Simulation summary

| Compound | Symmetry | Functional | Remark | Result |
|---|---|---|---|---|
| C15H9BrClN2O3Re | P-1 | r2SCAN+rVV10 | - | cell volume V 770.6 Å³; number of atoms in the cell 64 |
| F6 K1 P1 | No. 225 | vdW-DF3-opt1 | - | cell volume V (Z = 4) 604.2 Å³ |
| Mo4 Nb1 Ta2 W2 | No. 12 | r²SCAN | - | unit-cell volume (Z = 2) 295.0 Å³ |
| Fe6 Ge4 Nb1 Si2 | No. 191 | PBE | - | cell volume V (Z = 1) 168.0 Å³ |
| Ca1 Mn1 O2 | No. 123 | r²SCAN | not the ground state | unit cell volume (4 atoms) 48.55 Å³ |
| Bi2 In2 S1 | No. 166 | vdW-DF2 | - | unit cell volume (hexagonal axes) 496.2 Å³; number of atoms in the cell 15 |
| Fe2 La1 | No. 227 | rVV10+U | - | unit-cell volume (24 atoms) 422.9 Å³ |
| Li2MgBi | P4/mmm | PBE | - | volume of the unit cell (Z = 1) 85.11 Å³; volume per atom 21.28 Å³ |
| Ag2 Ba1 Sr1 Zn2 | No. 164 | WC | - | conventional cell volume 156.1 Å³; number of atoms in the cell 6 |
| F6 Mn1 Na3 | No. 14 | r2SCAN+U | - | unit cell volume 247.4 Å³; number of formula units Z 2 |
| F4 Na1 Rh1 | No. 65 | r²SCAN | - | unit-cell volume 158.4 Å³; number of formula units Z 2 |
| O2 Rb2 | No. 71 | r²SCAN | - | unit cell volume (8 atoms) 176.8 Å³ |
| Ba2 Bi2 In2 P1 | No. 12 | PBEsol | - | volume of the unit cell (Z = 2) 448.3 Å³; volume per atom 32.02 Å³ |
| Ag1 Al2 Ga2 Mg2 | No. 12 | r²SCAN | - | cell volume 268.8 Å³; number of atoms in the cell 14 |
| Au2 Cu1 Zn1 | No. 119 | MACE-MPA-0 (machine-learned potential) | - | unit cell volume 125.9 Å³; number of formula units Z 2 |
| Hf2ZrTiN4 | Cm | PET-MAD-S 1.6 (machine-learned potential) | - | unit-cell volume (16 atoms) 180.6 Å³ |